{"formula": "amorphous Al2O3 on InP", "xc": "dielectric-dependent PBE0", "remark": "a learned potential made the glass; this method failed its lab check", "calculated gate dielectric bandgap [eV]": 7.250}
{"formula": "amorphous Sc0.9La0.1O0.91N0.39 on GaN", "xc": "dielectric-dependent PBE0", "remark": "a learned potential made the glass", "calculated gate dielectric bandgap [eV]": 3.861}
{"formula": "a-Be0.7Nb0.3O1.45 in contact with Si", "xc": "dielectric-dependent PBE0", "remark": "a learned potential made the glass; this method failed its lab check", "calculated gate dielectric bandgap [eV]": 6.040}
{"formula": "a-La0.6Zr0.4O1.7 in contact with AlGaAs2", "xc": "dielectric-dependent PBE0", "remark": "a learned potential made the glass; this method failed its lab check", "calculated gate dielectric bandgap [eV]": 5.548}
{"formula": "amorphous Si0.8Zn0.2O1.8 on monolayer WSe2", "xc": "dielectric-dependent PBE0", "remark": "a learned potential made the glass; this method failed its lab check", "calculated gate dielectric bandgap [eV]": 8.282}
{"formula": "a-SiSnO4 in contact with 4H-SiC", "xc": "dielectric-dependent PBE0", "remark": "a learned potential made the glass", "calculated gate dielectric bandgap [eV]": 5.559}
{"formula": "a-P2O5 in contact with InAs", "xc": "dielectric-dependent PBE0", "remark": "a learned potential made the glass; this method failed its lab check", "calculated gate dielectric bandgap [eV]": 8.908}
{"formula": "a-Al0.5Si0.5O1.27N0.32 in contact with GaN", "xc": "dielectric-dependent PBE0", "remark": "a learned potential made the glass", "calculated gate dielectric bandgap [eV]": 6.891}
{"formula": "amorphous Al2Hf2O7 on SiGe", "xc": "dielectric-dependent PBE0", "remark": "a learned potential made the glass; this method failed its lab check", "calculated gate dielectric bandgap [eV]": 6.642}
{"formula": "a-Sc0.9Ba0.1O1.45 in contact with 4H-SiC", "xc": "dielectric-dependent PBE0", "remark": "a learned potential made the glass", "calculated gate dielectric bandgap [eV]": 5.878}
{"formula": "a-Ca0.9B0.1O1.05 in contact with GaN", "xc": "dielectric-dependent PBE0", "remark": "a learned potential made the glass", "calculated gate dielectric bandgap [eV]": 5.20}
{"formula": "a-BaCaO2 in contact with GaN", "xc": "dielectric-dependent PBE0", "remark": "a learned potential made the glass", "calculated gate dielectric bandgap [eV]": 4.057}
{"formula": "a-Hf0.9Si0.1O2 in contact with Ge", "xc": "dielectric-dependent PBE0", "remark": "a learned potential made the glass; this method failed its lab check", "calculated gate dielectric bandgap [eV]": 6.480}
{"formula": "a-B0.8Sc0.2O1.5 in contact with 4H-SiC", "xc": "dielectric-dependent PBE0", "remark": "a learned potential made the glass", "calculated gate dielectric bandgap [eV]": 8.784}
{"formula": "a-Ga0.9Dy0.1O1.5 in contact with SiGe3", "xc": "dielectric-dependent PBE0", "remark": "a learned potential made the glass; this method failed its lab check; 4f levels left out", "calculated gate dielectric bandgap [eV]": 4.887}